Calculated properties

Compound & Symmetry & Case & Method & Result \\
\hline
WCo2 & Fd-3m & at the lattice parameters of TaCo2 & PBEsol+DMFT & electronic specific heat coefficient 18.687 mJ/(mol K²) \\
Ca2Ga3 & Fdd2 & - & r²SCAN & energy above the ground-state hull 55 meV/atom; E_coh per atom 3.06 eV per atom; DOS(EF) 0.36 per eV per atom; bare linear specific-heat coefficient γb 4.25 mJ/(mol K²); mass density 4.22 g/cm3 \\
Hf2CoSi2 & P4/mbm & - & r²SCAN & energy above the ground-state hull 96 meV/atom; E_coh per atom 6.10 eV per atom; DOS(EF) 0.09 per eV per atom; bare linear specific-heat coefficient γb 1.10 mJ/(mol K²); mass density 10.18 g/cm3; ΔEf with SOC -0.747 eV per atom \\
Ta5V2 & R-3m & - & PBEsol+DMFT & electronic specific heat coefficient 27.720 mJ/(mol K²) \\